DFT results

Task: estimate the r2SCAN meta-GGA result for Y2RhIrAl in Imm2.
Answer: superconducting gap parameter Δ 0.19 meV, superconducting gap spread 100 %, λL 69 nm, coherence length ξ 320 nm, Sommerfeld constant γ including the electron-phonon factor (1 + λ) 9.0 mJ/(K² mol of formula units) and Fermi-level density of states g(EF) summed over spin 0.50 per eV per atom

Task: estimate the PBEsol with spin–orbit coupling result for Pt5TlSi in P4/mmm.
Answer: superconducting gap parameter Δ 0.016 meV, λL 59 nm, coherence length ξ 3800 nm, Sommerfeld constant γ including the electron-phonon factor (1 + λ) 13 mJ/(K² mol of formula units), Fermi-level density of states g(EF) summed over spin 0.57 per eV per atom and Drude plasma energy 3.9 eV

Q: What does r2SCAN meta-GGA give for Pt5AgSi in P4/mmm?
A: The superconducting gap parameter Δ is 0.052 meV, the λL is 39 nm, the coherence length ξ is 1600 nm, the Sommerfeld constant γ including the electron-phonon factor (1 + λ) is 17 mJ/(K² mol of formula units), the Fermi-level density of states g(EF) summed over spin is 0.70 per eV per atom and the Drude plasma energy is 6.1 eV.

Task: estimate the r2SCAN meta-GGA result for Ti4MoIr3 in I4/mmm.
Answer: superconducting gap parameter Δ 0.11 meV, λL 61 nm, coherence length ξ 530 nm, Sommerfeld constant γ including the electron-phonon factor (1 + λ) 15 mJ/(K² mol of formula units), Fermi-level density of states g(EF) summed over spin 0.55 per eV per atom and Drude plasma energy 3.9 eV

Q: What does r2SCAN meta-GGA give for Ta5Se2 in I4/mmm?
A: The superconducting gap parameter Δ is 0.90 meV, the superconducting gap spread is 100 %, the λL is 75 nm, the coherence length ξ is 46 nm, the Sommerfeld constant γ including the electron-phonon factor (1 + λ) is 21 mJ/(K² mol of formula units) and the Fermi-level density of states g(EF) summed over spin is 0.69 per eV per atom.

Q: What does r2SCAN meta-GGA give for Zr2SnC MAX phase?
A: The superconducting gap parameter Δ is 0.019 meV, the λL is 47 nm, the coherence length ξ is 5500 nm, the Sommerfeld constant γ including the electron-phonon factor (1 + λ) is 4.6 mJ/(K² mol of formula units), the Fermi-level density of states g(EF) summed over spin is 0.36 per eV per atom and the Drude plasma energy is 4.9 eV.

Q: What does r2SCAN meta-GGA give for Y3PdZn3Si2 in P-62m?
A: The superconducting gap parameter Δ is 0.071 meV, the λL is 83 nm, the coherence length ξ is 730 nm, the Sommerfeld constant γ including the electron-phonon factor (1 + λ) is 15 mJ/(K² mol of formula units), the Fermi-level density of states g(EF) summed over spin is 0.48 per eV per atom and the Drude plasma energy is 2.9 eV.

Task: estimate the PBEsol with spin–orbit coupling result for TaPt3 in Pmmn.
Answer: superconducting gap parameter Δ 0.021 meV, λL 73 nm, coherence length ξ 2400 nm, Sommerfeld constant γ including the electron-phonon factor (1 + λ) 6.8 mJ/(K² mol of formula units), Fermi-level density of states g(EF) summed over spin 0.52 per eV per atom and Drude plasma energy 3.1 eV

Task: estimate the r2SCAN meta-GGA result for HfTe3 in P21/m.
Answer: superconducting gap parameter Δ 0.54 meV, superconducting gap spread 150 %, λL 90 nm, coherence length ξ 120 nm, Sommerfeld constant γ including the electron-phonon factor (1 + λ) 5.8 mJ/(K² mol of formula units) and Fermi-level density of states g(EF) summed over spin 0.35 per eV per atom

Q: What does r2SCAN meta-GGA give for ScZrN2 in R-3m?
A: The superconducting gap parameter Δ is 0.65 meV, the superconducting gap spread is 36 %, the λL is 37 nm, the coherence length ξ is 190 nm, the Sommerfeld constant γ including the electron-phonon factor (1 + λ) is 3.5 mJ/(K² mol of formula units) and the Fermi-level density of states g(EF) summed over spin is 0.24 per eV per atom.

Q: What does r2SCAN meta-GGA give for CaMgGa in P-62m?
A: The superconducting gap parameter Δ is 0.016 meV, the λL is 56 nm, the coherence length ξ is 5000 nm, the Sommerfeld constant γ including the electron-phonon factor (1 + λ) is 5.7 mJ/(K² mol of formula units), the Fermi-level density of states g(EF) summed over spin is 0.59 per eV per atom and the Drude plasma energy is 4.1 eV.

Q: What does DFT (PBEsol) give for Ti2S in Pnnm?
A: The superconducting gap parameter Δ is 0.021 meV, the λL is 100 nm, the coherence length ξ is 1400 nm, the Sommerfeld constant γ including the electron-phonon factor (1 + λ) is 6.2 mJ/(K² mol of formula units), the Fermi-level density of states g(EF) summed over spin is 0.65 per eV per atom and the Drude plasma energy is 2.2 eV.

Task: estimate the r2SCAN meta-GGA result for LaRhAs in I41md.
Answer: superconducting gap parameter Δ 0.29 meV, superconducting gap spread 26 %, λL 82 nm, coherence length ξ 180 nm, Sommerfeld constant γ including the electron-phonon factor (1 + λ) 5.5 mJ/(K² mol of formula units) and Fermi-level density of states g(EF) summed over spin 0.48 per eV per atom

Q: What does r2SCAN meta-GGA give for Ta3C2 in R-3m?
A: The superconducting gap parameter Δ is 0.043 meV, the λL is 44 nm, the coherence length ξ is 2600 nm, the Sommerfeld constant γ including the electron-phonon factor (1 + λ) is 4.0 mJ/(K² mol of formula units), the Fermi-level density of states g(EF) summed over spin is 0.25 per eV per atom and the Drude plasma energy is 5.3 eV.

Q: What does PBEsol with spin–orbit coupling give for LaPdHg in P-62m?
A: The superconducting gap parameter Δ is 0.065 meV, the λL is 74 nm, the coherence length ξ is 790 nm, the Sommerfeld constant γ including the electron-phonon factor (1 + λ) is 7.3 mJ/(K² mol of formula units), the Fermi-level density of states g(EF) summed over spin is 0.71 per eV per atom and the Drude plasma energy is 3.2 eV.

Q: What does r2SCAN meta-GGA give for Ca2ZrIr3 in P63/mmc?
A: The superconducting gap parameter Δ is 2.7 meV, the superconducting gap spread is 95 %, the λL is 90 nm, the coherence length ξ is 9.0 nm, the Sommerfeld constant γ including the electron-phonon factor (1 + λ) is 37 mJ/(K² mol of formula units) and the Fermi-level density of states g(EF) summed over spin is 0.88 per eV per atom.